Simulation summary

Calculations on S5 Se2 Te1 Ti4 (space group #156) with PBEsol+DMFT yield an electronic heat capacity coefficient γ of 9.80 mJ/(mol K²).

Calculations on P3 Ru6 Si1 (space group #11) with r²SCAN yield an energy above hull of 105 meV/atom, a cohesive energy of 5.70 eV/atom, a states at Fermi level of 0.63 per eV per atom, an unenhanced Sommerfeld coefficient of 14.9 mJ/(mol K²) and a density of 8.78 g/cm³.

With r²SCAN, we obtain for Ba2 Ge1 Mg2 Si1 (space group #99) an energy above hull of 0.0 meV/atom, a cohesive energy of 3.23 eV/atom, a states at Fermi level of 0.08 per eV per atom, an unenhanced Sommerfeld coefficient of 1.14 mJ/(mol K²) and a density of 4.11 g/cm³.

With r2SCAN+rVV10, we obtain for ordered Sr₂.₅Ca₀.₅As₂ (space group #71) an energy above hull of 112 meV/atom, a cohesive energy of 3.67 eV/atom, a states at Fermi level of 0.018 per eV per atom, an unenhanced Sommerfeld coefficient of 0.20 mJ/(mol K²) and a density of 3.70 g/cm³.